Simulation summary

| crystal | symmetry | system | theory | remark | result |
|---|---|---|---|---|---|
| SnSi2Ge3 | Pmm2 | neutral Ge vacancy (site 6 of 6), 24-atom cell | SOGGA11 | - | computed gap between the highest occupied and lowest unoccupied levels 0.000 eV |
| magnesium silicide (Mg2Si) | Fm-3m | substitutional nickel impurity at the magnesium site, 1-in-16 replacement | AM05+SOC | - | computed gap between the highest occupied and lowest unoccupied levels 0.000 eV |
| TiIrP | P31m | substitutional carbon impurity at the phosphorus site (9-fold site), 1-in-9 replacement | WC | - | computed gap between the highest occupied and lowest unoccupied levels 0.000 eV |
| α-tungsten trioxide | P4/ncc | substitutional lithium impurity at the tungsten site, 1-in-8 replacement | PBE0 | - | computed gap between the highest occupied and lowest unoccupied levels 0.000 eV; maximum local spin moment 0.637 Bohr magnetons |
| AgCo2GaF8 | Cmmm | substitutional lead impurity at the silver site, 1-in-4 replacement | PBEsol | not the ground state | computed gap between the highest occupied and lowest unoccupied levels 0.000 eV |
| In5Ga2As7 | Cm | - | PBEsol | - | computed gap between the highest occupied and lowest unoccupied levels 0.000 eV |
| CsAgPbF6 | P312 | - | HSE06 | - | computed gap between the highest occupied and lowest unoccupied levels 3.481 eV |